Computed values

r2SCAN+U gives Y2NiSiO6 [No. 36] a unit cell volume (Z = 4) of 542.0 Å³. r²SCAN gives Y2InCu [No. 123] a volume of the conventional unit cell (4 atoms) of 96.51 Å³. optB88-vdW gives HfGe3S2Se6 [No. 6] a volume of the unit cell (12 atoms) of 286.6 Å³ and a volume per atom of 23.88 Å³. r2SCAN+U gives Rb2CoI4 [No. 11] a cell volume V (Z = 2) of 625.8 Å³. PBE+D3 predicts that K3TeF [No. 221] (remark: doubtful) has a volume of the unit cell of 144.6 Å³ and a number of atoms in the cell of 5. r2SCAN+rVV10 predicts that SrCa3Al2Ge2O12 [No. 6] has a unit cell volume (20 atoms) of 208.6 Å³. r²SCAN gives KC6 [No. 191] a unit cell volume of 85.05 Å³ and a number of formula units Z of 1. r²SCAN gives Pt2AgZn6 [No. 12] a unit-cell volume of 258.7 Å³, a number of formula units Z of 2 and a volume per atom of 14.37 Å³.